crystal  space group  system  method  remark  result  lab value
FePtSi2  P21  (001) surface, 14.1 Å film  GGA-PBE  doubtful  surface energy 1.51 J/m²  -
Ni3Bi2S2  C2/m  -  r²SCAN, from the Fermi surface  -  mean plasma frequency 3.74 eV  -
calcite calcium carbonate  R-3c  -  r²SCAN+rVV10  -  theoretical band gap 5.72 eV  -
Mn2Fe2N  P4/mmm  -  r2SCAN meta-GGA  -  root-mean-square Fermi velocity 3.91 10⁵ m/s; excess of the majority spin's squared plasma frequency over the minority's 0.1 eV²  -
elemental tantalum (Ta)  Im-3m  -  GGA-PBEsol  -  density of states within about 0.4 eV of the Fermi level 1.278 states/eV per atom; shear modulus (Hill average) 72.79 GPa; Young's modulus (Hill average) 195.8 GPa; elastic constant C11 294.0 GPa; elastic constant C12 169.1 GPa; elastic constant C44 80.61 GPa  shear modulus = 68.9 GPa (293 K, isotropic aggregate), Young's modulus = 185 GPa (bcc), C11 = 266.32 GPa (bcc), C12 = 161 GPa (bcc), C44 = 82.5 GPa (bcc, 298 K)
MgZnSe2  R-3m  -  HSE06@PBE  -  theoretical smallest direct gap 1.522 eV  -
FeAsO4  I41md  -  HSE06 hybrid DFT  -  theoretical least direct gap 2.48 eV  -
calomel (mercury monochloride)  -  -  r²SCAN+rVV10  -  net magnetic moment 0.00 μB per atom  -
alpha-potassium acid fluoride  I4/mcm  under 8 GPa  DFT-LDA  -  theoretical smallest direct gap 8.014 eV  -
Ca3Ru6Al2Ge4  I4/mmm  -  r2SCAN meta-GGA  -  volume 18.3 Å³ per atom  -
MgNiSn  F-43m  -  r2SCAN meta-GGA  -  share of sunlight that a flat surface absorbs 31 %; plasmonic quality −ε1/ε2 at 633 nm 0.77; reflectance at 633 nm 61 %; transmittance of daylight through a film 10 nm thick 44 %; contrast of the reflectance between polarisations at 633 nm 0 points; ratio of the second-greatest to the greatest of the three principal plasma energies 1  -
Mg2Au3PaO6  P6322  -  r2SCAN meta-GGA  -  density 9.52 g/cm³; energy above competing phases 33 meV/atom; cohesive energy 5.21 eV/atom  -
delafossite copper aluminum dioxide  R-3m  -  GGA-PBEsol  -  birefringence (extraordinary less ordinary index) -0.347  -
SrCaAg2I6  R-3  -  r²SCAN+rVV10  -  density 4.63 g/cm³; energy above competing phases 61 meV/atom; cohesive energy 3.11 eV/atom  -
SrMgGe  Pnma  -  HSE06 hybrid DFT  -  theoretical band gap 0.40 eV  -
Hf2TaC2N  P-3m1  -  r2SCAN meta-GGA  -  formation energy -1.33 eV per atom  -